Simulation summary

orthorhombic lithium orthoniobate (Li₃NbO₄) (Cmcm) / r²SCAN / magnetic moment: 0.00 μB per formula unit
orthorhombic AgCrSnSe₃ (Cmcm) / r²SCAN / net moment: 0.00 μB/formula unit
trigonal KBiMnBr₆ (P3̄1c) / r2SCAN+U+rVV10 / magnetic moment: 0.00 μB/formula unit
orthorhombic CrTiHfN₃ (Imm2) / LAK (remark: another spin order may be lower) / total magnetization: 2.23 μB per formula unit
hexagonal LuCuO₂ (P6₃/mmc) / r²SCAN / magnetic moment: 0.00 μB/formula unit
Cs2LiCoF6 (R-3m) / PBE (remark: another spin order may be lower) / total magnetic moment: 4.0 μB per formula unit
triclinic Y₇NbMo₈F₄₈ (P1̄) / r2SCAN+U (remark: the magnetic order is undecided) / total magnetization: 4.00 μB per formula unit
orthorhombic Cr₂MnRuN (Amm2) / r²SCAN / magnetic moment: 0.00 μB/formula unit